With r²SCAN with HSE06's shift, we obtain for non-crystalline As17Te13Se58S12 (remark: a learned potential made the glass; this method failed a lab check: Tauc gap, between like materials) a computed Tauc gap of 1.301 eV.

Calculations on non-crystalline Zr0.69Hf0.31O1.505N0.33 with r²SCAN with HSE06's shift (remark: a learned potential made the glass) yield a computed Tauc gap of 3.68 eV and a refractive index at 633 nm of 2.326.

Calculations on non-crystalline As29Te18Se53 with r²SCAN with HSE06's shift (remark: a learned potential made the glass; this method failed a lab check: Tauc gap, between like materials) yield a computed Tauc gap of 1.135 eV.

With r²SCAN with HSE06's shift, we obtain for non-crystalline In12Ge37Te51 (remark: a learned potential made the glass; this method failed a lab check: Tauc gap, between like materials) a computed Tauc gap of 0.284 eV.